Calculated properties

- tetragonal Pb₂ScNbO₆ [P4/mmm, no. 123]: GGA-PBEsol conventional cell volume 132.9 Å³, number of atoms in the cell 10